DFT results

| Formula | Symmetry | Theory | Result |
|---|---|---|---|
| trigonal GaInAsSb | P3m1, no. 156 | PBE | volume of the conventional unit cell (12 atoms) 358.4 Å³ |
| cubic RuPd₃Al₄ | Im3̄m, no. 229 | PBEsol | volume of the conventional unit cell (16 atoms) 220.5 Å³; volume per atom 13.78 Å³ |
| rock-salt LiBr | Fm-3m | r2SCAN | volume of the conventional unit cell 165.9 Å³; number of atoms in the cell 8 |
| monoclinic Nb₃AsP₂ | C2, no. 5 | optB88-vdW | volume of the conventional unit cell (24 atoms) 405.6 Å³; volume per atom 16.90 Å³ |